Calculated properties

Crystal & Symmetry & Method & Remark & Result \\
\hline
Sr2HfTaO6 & No. 123 & MACE-MPA-0 (machine-learned potential) & - & unit cell volume (10 atoms) 137.8 Å³; volume per atom 13.78 Å³ \\
Mg2BeN2 & No. 166 & r2SCAN & - & unit cell volume (hexagonal axes, 15 atoms) 185.4 Å³; volume per atom 12.36 Å³ \\
MnCoO4 & No. 4 & r²SCAN+D3(BJ) & doubtful & unit cell volume 124.4 Å³; number of atoms in the cell 12; volume per atom 10.37 Å³ \\
Pd3Sb2Sn3 & No. 166 & PBEsol & - & unit cell volume (hexagonal axes) 504.9 Å³; number of formula units Z 3; volume per atom 21.04 Å³ \\
AuAg & No. 166 & PBE & - & unit cell volume (hexagonal axes) 214.2 Å³; number of atoms in the cell 12 \\
LaLuO3 (lanthanum lutetium oxide) & No. 62 & r2SCAN & - & unit cell volume 294.2 Å³; number of atoms in the cell 20 \\
Na2TmYTe4 & No. 10 & r²SCAN+rVV10 & - & unit cell volume (8 atoms) 245.5 Å³ \\
Ag2ClI & No. 166 & MACE-MPA-0 (machine-learned potential) & - & unit cell volume (hexagonal axes) 307.3 Å³; number of formula units Z 3 \\
Ba2InTe4 & No. 11 & PBEsol & - & unit cell volume 511.8 Å³; number of atoms in the cell 14; volume per atom 36.55 Å³ \\
1T-silicon ditelluride & No. 164 & LDA & - & unit cell volume 78.56 Å³; number of formula units Z 1; volume per atom 26.19 Å³ \\
SnP (tin monophosphide) & No. 12 & rVV10 & - & unit cell volume (Z = 12) 640.1 Å³; volume per atom 26.67 Å³ \\
MnCo2Fe9 & No. 123 & PBEsol & doubtful & unit cell volume (12 atoms) 122.6 Å³ \\
Se (elemental selenium) & No. 15 & rev-vdW-DF2 & - & unit cell volume 1824 Å³; number of atoms in the cell 64 \\
SnSi2 & P3m1 & MACE-MPA-0 (machine-learned potential) & - & unit cell volume 150.8 Å³; number of atoms in the cell 6 \\
NbAgCo2Ni2 & No. 44 & BEEF-vdW & - & unit cell volume (Z = 2) 155.4 Å³; volume per atom 12.95 Å³ \\
NiZn2 & Cmcm & r2SCAN & - & unit cell volume 147.0 Å³; number of atoms in the cell 12 \\
BaOsFeO6 & No. 149 & CHGNet 0.3.0 (machine-learned potential) & - & unit cell volume 139.8 Å³; number of formula units Z 1; volume per atom 15.53 Å³ \\
LiMnCl3 & No. 1 & r2SCAN & - & unit cell volume 408.6 Å³; number of formula units Z 4 \\
TiCoGe & No. 189 & r2SCAN & - & unit cell volume 121.8 Å³; number of atoms in the cell 9 \\
CdS (cadmium(II) sulfide) & No. 152 & rSCAN & - & unit cell volume 131.1 Å³; number of atoms in the cell 6 \\
InSbO2S2 & Cmmm & MACE-MPA-0 (machine-learned potential) & - & unit cell volume (12 atoms) 222.3 Å³ \\
NaMg2AlS4 & No. 121 & PBEsol & - & unit cell volume 359.5 Å³; number of formula units Z 2 \\
HfTi2N3 & No. 164 & PBEsol & - & unit cell volume 60.13 Å³; number of formula units Z 1 \\
EuCdBi2 & I4/mmm & r2SCAN & - & unit cell volume (Z = 4) 481.4 Å³; volume per atom 30.09 Å³ \\